{"compound": "thortveitite-type magnesium pyroarsenate", "space_group": "C2/m", "method": "r2SCAN", "elastic constant C11 [GPa]": 174, "elastic constant C12 [GPa]": 71.6, "elastic constant C13 [GPa]": 82.0, "elastic constant C22 [GPa]": 174, "elastic constant C23 [GPa]": 102, "elastic constant C33 [GPa]": 213}
{"compound": "MoVAlO6", "space_group": "P4_2nm", "method": "r²SCAN+U", "root mean square atomic displacement (O, ∥ c, 298 K) [Å]": 0.064, "u_rms of O perpendicular to c at 298 K [Å]": 0.068}
{"compound": "Au3Rb3P2", "space_group": "R-3m", "method": "TASK", "theoretical TASK band gap indirectness (E_dir − Eg) [eV]": 0.19}
{"compound": "SnAu6CuSr2", "space_group": "C2/m", "system": "119Sn Mössbauer spectrum", "method": "r2SCAN", "isomer shift (IS) at the Sn site relative to CaSnO3 or SnO2 [mm/s]": 1.80, "Sn quadrupole splitting [mm/s]": 0.65, "principal component of the electric field gradient at the tin site [×10²¹ V/m²]": -7.43, "ηQ(Sn)": 0.57}
{"compound": "SbVO4", "space_group": "C2", "method": "r2SCAN", "highest Gamma-point phonon wavenumber of the calculated cell [1/cm]": 893.5}
{"compound": "stannite Cu2ZnGeS4", "space_group": "I-42m", "system": "Ca substituting for Cu, 1 in 10", "method": "r²SCAN+rVV10", "substitution energy E_sub [eV]": -1.5}
{"compound": "RbTbSe2O8", "space_group": "P-3", "method": "r2SCAN", "number of 2p electrons per oxygen atom in filled states": 4.9, "DOS-weighted average of E − E_VBM over occupied O 2p states [eV]": -1.85}
{"compound": "ZrHfSrBaO6", "space_group": "F-43m", "method": "r2SCAN", "electron band mass [m0]": 0.54}
{"compound": "In2Ag2SeS3", "space_group": "C2", "system": "In 3d5/2 core level", "method": "HSE06", "BE relative to the VBM [eV]": 441.45}
{"compound": "AlGa3In", "space_group": "C2/m", "method": "r2SCAN", "ρλ along the worst axis [×10⁻¹⁶ Ω m²]": 12.4}
{"compound": "Zn3MgCd4S2Te6", "space_group": "Cm", "method": "r2SCAN", "mean nearest-neighbour (NN) distance of zinc for a coordination number of 4 [Å]": 2.631, "mean nearest-neighbour (NN) distance of magnesium for a coordination number of 4 [Å]": 2.671}
{"compound": "SnBi4Te7", "space_group": "P-3m1", "system": "evaluated at temperature T = 300 K", "method": "r²SCAN+rVV10", "a-axis phonon thermal conductivity κph [W/m·K]": 1.6, "lattice thermal conductivity along the b axis [W/m·K]": 1.6, "c-axis lattice thermal conductivity [W/m·K]": 0.57}
{"compound": "Pb2SiGe3", "space_group": "Cm", "method": "PBEsol", "density of states within about 0.2 eV of the Fermi energy [states/eV per atom]": 0.115}
{"compound": "Sb3AsTe6", "space_group": "P2_1/m", "method": "r²SCAN+D4", "calculated density [g/cm^3]": 5.90, "energy relative to competing phases [meV/atom]": 43}
{"compound": "Cu(111) on a TaN(10−11) (ε-TaN type) substrate", "method": "r²SCAN+rVV10", "separation work [J/m²]": 2.81, "adhesion energy Wad (capped at twice the metal's surface energy) [J/m²]": 2.81, "wetting angle [deg]": 59, "interfacial separation [Å]": 1.59}
{"compound": "V4CeCa3O12", "space_group": "Pm", "method": "r²SCAN+U", "Ca 3d projected DOS at the Fermi level (states/eV per Ca atom)": 0.006, "Ce 5d projected DOS at the Fermi level (states/eV per Ce atom)": 0.015, "Ce 4f projected DOS at the Fermi level (states/eV per Ce atom)": 1.50, "V 3d projected DOS at the Fermi level (states/eV per V atom)": 0.38, "O 2p projected DOS at the Fermi level (states/eV per O atom)": 0.036}